Calculated properties

1. Bi2TeO6 [P21/c], Te vacancy: HSE06 hybrid DFT transition level above valence band (-2/-3) 2.17 eV, transition level below conduction band (-2/-3) 2.74 eV, transition level above valence band (-3/-6) 2.93 eV, transition level below conduction band (-3/-6) 1.99 eV
2. CdZn₄Se₅ [No. 160], hydrogen interstitial defect: HSE06 hybrid DFT transition level above valence band (+1/-1) 1.45 eV, transition level below conduction band (+1/-1) 0.45 eV
3. LiBeP [P4/nmm], Be on Li's site: HSE06 hybrid DFT transition level above valence band (+1/0) 1.57 eV, transition level below conduction band (+1/0) 0.20 eV, transition level above valence band (0/-1) 1.70 eV, transition level below conduction band (0/-1) 0.07 eV
4. Cu₄Zr₇S₁₆ [No. 160], zirconium on the copper site, on the 3a site, fractional coordinates 0, 0, 0.29: r2SCAN with HSE06 band edges (remark: further charges may be stable; Its formation energy is below zero at every Fermi level, so either the crystal takes up this defect in bulk, or a competing phase that would limit it isn't listed) transition level above valence band (+3/+2) 1.02 eV, transition level below conduction band (+3/+2) 0.07 eV, transition level above valence band (+2/+1) 1.06 eV, transition level below conduction band (+2/+1) 0.03 eV, transition level above valence band (+1/0) 1.08 eV, transition level below conduction band (+1/0) 0.01 eV
5. LaPdSbO₆ [No. 149], hydrogen interstitial defect: HSE06 hybrid DFT transition level above valence band (+1/0) 2.19 eV, transition level below conduction band (+1/0) 1.36 eV, transition level above valence band (0/-1) 3.05 eV, transition level below conduction band (0/-1) 0.50 eV
6. Ca₄MgSi₂N₆ [No. 70], aluminum atom occupying a silicon lattice site: HSE06 hybrid DFT (remark: further charges may be stable) transition level above valence band (0/-1) 0.35 eV, transition level below conduction band (0/-1) 3.30 eV
7. BiRuSe [No. 14], iodine atom occupying a selenium lattice site: r2SCAN with HSE06 band edges (remark: further charges may be stable) transition level above valence band (+1/0) 0.94 eV, transition level below conduction band (+1/0) 0.01 eV
8. Ba3ZnNb2O9 [P-3m1], Ba vacancy, site 2d at 1/3 2/3 0.34: HSE06 hybrid DFT (remark: further charges may be stable) transition level above valence band (+4/+3) 0.64 eV, transition level below conduction band (+4/+3) 3.71 eV, transition level above valence band (+3/+2) 0.82 eV, transition level below conduction band (+3/+2) 3.53 eV, transition level above valence band (+2/-2) 1.00 eV, transition level below conduction band (+2/-2) 3.35 eV
9. ZnO, tin-indium pair (Sn_Zn–In_Zn): PBE0 transition level above valence band (+3/+2) 2.32 eV, transition level above valence band (+2/+1) 2.34 eV
10. MgTi₂O₂(PO₄)₂ [No. 14], titanium interstitial: DD-RSH-CAM transition level above valence band (+4/+3) 2.65 eV, transition level below conduction band (+4/+3) 4.50 eV, transition level above valence band (+3/+2) 3.90 eV, transition level below conduction band (+3/+2) 3.25 eV
11. wolframite-type MgMoO4 [P2/c], C on O's site, site 4g at 0.28 0.39 0.06: HSE06 hybrid DFT transition level above valence band (+4/+3) 1.92 eV, transition level below conduction band (+4/+3) 2.03 eV
12. Al4C2SeS [I-4], N on C's site, site 2a at 0 0 0: HSE06 hybrid DFT transition level above valence band (+1/0) 2.24 eV, transition level below conduction band (+1/0) 0.04 eV
13. orthorhombic perovskite SrHfO₃ [No. 62], lithium atom occupying a strontium lattice site: r2SCAN with HSE06 band edges transition level above valence band (0/-1) 0.91 eV, transition level below conduction band (0/-1) 4.95 eV
14. RbBaScSi₃O₉ [No. 14], missing oxygen atom, at (0.1, 0.71, 0.0) on a 4e lattice site: DD-RSH-CAM (remark: further charges may be stable) transition level above valence band (+2/+1) 4.81 eV, transition level below conduction band (+2/+1) 3.90 eV, transition level above valence band (+1/0) 5.11 eV, transition level below conduction band (+1/0) 3.60 eV
15. BaY₂O₄ [No. 62], missing yttrium atom, crystallographic site 4c, frac. coords. [0.07, 0.25, 0.39]: HSE06 hybrid DFT (remark: further charges may be stable) transition level above valence band (+1/-1) 1.14 eV, transition level below conduction band (+1/-1) 3.71 eV, transition level above valence band (-1/-2) 1.24 eV, transition level below conduction band (-1/-2) 3.61 eV, transition level above valence band (-2/-3) 1.54 eV, transition level below conduction band (-2/-3) 3.31 eV
16. cubic ZnS, sodium-sodium pair (Na_Zn–Na_Zn): HSE06 hybrid DFT transition level above valence band (0/-2) 1.04 eV, transition level below conduction band (0/-2) 2.33 eV
17. BaAl₄O₇ [No. 31], aluminum interstitial: HSE06 hybrid DFT (remark: further charges may be stable) transition level above valence band (+3/+2) 2.78 eV, transition level below conduction band (+3/+2) 3.28 eV, transition level above valence band (+2/+1) 4.18 eV, transition level below conduction band (+2/+1) 1.88 eV, transition level above valence band (+1/0) 6.01 eV, transition level below conduction band (+1/0) 0.05 eV
18. BaCuScTe₂Se [No. 63], fluorine atom occupying a tellurium lattice site: HSE06 hybrid DFT transition level above valence band (+1/0) 1.00 eV, transition level below conduction band (+1/0) 0.02 eV
19. Ca₃AsN [No. 62], hydrogen interstitial defect: HSE06 hybrid DFT transition level above valence band (+1/-1) 1.35 eV, transition level below conduction band (+1/-1) 0.35 eV
20. α-Al₂O₃ [No. 167], vacancy-silicon pair (v_O–Si_Al): HSE06 hybrid DFT (remark: Si_Al–v_O can rearrange into a lower defect) transition level above valence band (+3/+2) 3.07 eV, transition level below conduction band (+3/+2) 5.03 eV, transition level above valence band (+2/+1) 3.38 eV, transition level below conduction band (+2/+1) 4.72 eV, transition level above valence band (+1/-1) 6.29 eV, transition level below conduction band (+1/-1) 1.82 eV
21. V2O3(SeO4)2 [C2/c], C on O's site, site 8f at 0.24 0.15 0.28: r2SCAN with HSE06 band edges (remark: further charges may be stable) transition level above valence band (+2/+1) 2.46 eV, transition level below conduction band (+2/+1) 1.27 eV
22. Ag₂Ta₄O₁₁ [No. 167], fluorine atom occupying an oxygen lattice site, on the 36f position with (x, y, z) = (0.03, 0.28, 0.53): HSE06 hybrid DFT (remark: further charges may be stable) transition level above valence band (+1/0) 4.13 eV, transition level below conduction band (+1/0) 0.00 eV
23. a-O₀.₆₆₆₇Si₀.₃₃₃₃, zinc interstitial defect, average over sites: HSE06 hybrid DFT (remark: this method failed its lab check; a learned potential made the glass; HSE06 spreads holes too much in silica) transition level above valence band (+2/+1) 2.86 eV, transition level below conduction band (+2/+1) 4.64 eV, transition level above valence band (+1/0) 3.41 eV, transition level below conduction band (+1/0) 4.08 eV
24. Zn₅TeSe₄ [No. 119], aluminum atom occupying a zinc lattice site, at (0, 0, 0.4) on a 4e lattice site: r2SCAN with HSE06 band edges transition level above valence band (+1/0) 2.05 eV, transition level below conduction band (+1/0) 0.02 eV